Computed values

When the Sr5Ge2N6 (110) surface in C2/c (terminated by N over Sr, GeN, Sr, N and Sr, from the bulk band edges) is calculated with DFT (r2SCAN), the conduction band minimum below the vacuum level is 0.9 eV.
When Pu2H2I3Br in P3m1 is calculated with r2SCAN+rVV10, the electron DOS effective mass is 9.6 m_e, the 300 K effective density of conduction-band states N_C is 7.4e+20 per cm³, the energy offset of the next same-spin conduction band is 0.01 eV, the effective hole mass for density of states calculations is 27 m_e, the 300 K effective density of valence-band states N_V is 3.5e+21 per cm³ and the separation of the two highest valence bands in the VBM spin channel is 0.01 eV.
When Zr-site Pb (Pb_Zr) in amorphous O0.6667Zr0.3333 (mean over sites) is calculated with hybrid DFT (HSE06) (remark: this method missed its lab check; a learned potential made the glass; only 1 of 6 sites gave a value), the unrelaxed charge transition level from E_VBM, 0 → +1 in the 0 geometry is -0.14 eV and the vertical charge transition level below the CBM, charge 0 to +1 is 5.42 eV.
When Ti2Pd5Pt5 in C2/m is calculated with DFT (r2SCAN), the total DOS at the Fermi energy calculated with SOC is 0.73 per eV per atom.
When the PtAu4Cu5 (110) surface in P4/mmm (7.9 Å film) is calculated with DFT (PBEsol) (remark: doubtful), the density of states N(E) averaged over approximately E_F ± 0.2 eV is 0.375 states/eV per atom.
When Fr2US4 in I4/mmm is calculated with r2SCAN+rVV10, the mean atomic volume is 34 Å3/atom.
When GaCr3S5 in P1 is calculated with DFT (r2SCAN), the C11 is 133 GPa, the C12 is 21.6 GPa, the C13 is 29.7 GPa, the C22 is 81.1 GPa, the C23 is 26.8 GPa and the C33 is 91.6 GPa.
We ran GFN1-xTB (tight binding) on ordered Ga0.75Al0.25N in I-42m (-1.5% uniaxial strain along [001]) (remark: without LO-TO splitting) and found that its maximum zone-center phonon frequency (no LO-TO splitting) is 516 cm^-1.
When Ni substituting for Ag in AgGaTe2 in I-42d (1 in 8) is calculated with DFT (r2SCAN), the substitutional energy is 0.6 eV.
When n-type carriers in ordered Mg0.75Zn0.25O in Cmmm is calculated with HSE06+SOC, the peak thermoelectric power factor per relaxation time at 300 K is 2.4 ×10¹⁰ W/(m K² s), the peak thermoelectric power factor per relaxation time at 600 K is 6.6 ×10¹⁰ W/(m K² s) and the peak thermoelectric power factor per relaxation time at 900 K is 12 ×10¹⁰ W/(m K² s).
When the GaAs(110)/GaP(110) heterojunction is calculated with r2SCAN+rVV10 with HSE06 band edges, the valence band offset E_v(film) − E_v(substrate) is 0.60 eV.
When In2Te3 (indium(III) telluride) in Imm2 (at 600 K) is calculated with r2SCAN+rVV10, the median phonon MFP for thermal transport is 6.7 nm, the median velocity of the phonons responsible for heat conduction is 1.2 km s⁻¹ and the τ_median of heat-conducting phonons is 6.2 ps.
We ran DFT (r2SCAN) on K2PtPaO6 in Fm-3m and found that its bandgap calculated with spin–orbit coupling (SOC) is 0.00 eV.
When Au5Ga2SnPb in Cm is calculated with PET-MAD-S 1.6 (machine-learned potential), the bulk modulus K is 80 GPa.
When Sc2CF2 in R-3m (+0.75% biaxial strain in the (0001) plane) is calculated with r2SCAN+D3(BJ), the minimum optical phonon frequency ω_min at the Γ point (imaginary modes negative) is 173.6 cm^-1.
When Nb2Co2Ga in P4/mbm is calculated with DFT (r2SCAN), the worst-axis ρ_0λ is 29.1 ×10⁻¹⁶ Ω m².